| formula | symmetry | functional | temperature coefficient of the valence band edge at 300 K (fixed lattice) [meV/K] | ZPR_v at fixed lattice constants [meV] | valence band edge shift at 300 K (fixed lattice) [meV] |
|---|---|---|---|---|---|
| SnO | Pmn21 | r2SCAN meta-GGA | 0.26 | 76 | 136 |
| CuAl3As2Se2 | P-4m2 | r2SCAN meta-GGA | 0.06 | 26 | 34 |